Calculated properties

Crystal	Method	Remark	Static dielectric constant ε_0
amorphous Si52B36P12 oxide	r²SCAN	a learned potential made the glass	3.996
glassy Ti0.71Nb0.19Zn0.1O1.995	r²SCAN	a learned potential made the glass	28.189
glassy Ta0.63Zr0.37O2.315	r²SCAN	a learned potential made the glass	21.418
glassy Si0.79Sr0.21O1.79	r²SCAN	a learned potential made the glass	5.658
amorphous La37Ti32Zr31 oxide	r²SCAN	a learned potential made the glass	21.702
glassy In0.56Zn0.28Al0.16O1.36	r²SCAN	a learned potential made the glass	16.657
glassy Si0.16Se0.84	r²SCAN	a learned potential made the glass	6.60
amorphous Ta52Lu29Al19 oxide	r²SCAN	a learned potential made the glass	16.238
glassy silicon aluminum oxynitride (Al/(Si+Al) = 0.22, N/(N+O) = 0.62)	r²SCAN	a learned potential made the glass	8.019
glassy Al0.58Si0.25P0.17O1.795	r²SCAN	a learned potential made the glass	5.840
glassy Zr0.82Y0.18O1.91	r²SCAN	a learned potential made the glass	24.134
glassy Ge0.27Sb0.33S0.4	r²SCAN	a learned potential made the glass	24.992